First-principles data

According to r2SCAN, Co8H (Cmmm) has a unit cell volume of 178.0 Å³, a number of atoms in the cell of 18 and a volume per atom of 9.890 Å³.
At the MACE-MPA-0 (machine-learned potential) level, BaZnSb2 (I4/mmm) shows a unit cell volume (Z = 4) of 500.2 Å³ and a volume per atom of 31.26 Å³.
According to PBE, K2AuH5 (P4/mmm) has a conventional cell volume of 146.1 Å³ and a number of formula units Z of 1.
At the PBE level, YLuTa2O8 (C2) shows a volume of the unit cell (Z = 2) of 294.3 Å³ and a volume per atom of 12.26 Å³.
According to r2SCAN+rVV10, MgCr3O6 (R3) has a cell volume (hexagonal axes, Z = 3) of 285.6 Å³.
According to HSE06, Sr2Pt3Cu (R-3m) has a cell volume V (hexagonal axes, Z = 3) of 352.8 Å³.
At the RPBE level, tetragonal perovskite SrSnO3 shows a cell volume V (Z = 4) of 286.5 Å³ and a volume per atom of 14.33 Å³.
According to SevenNet-l3i5 (machine-learned potential), double perovskite Sr2CuWO6 has a unit cell volume (20 atoms) of 259.7 Å³.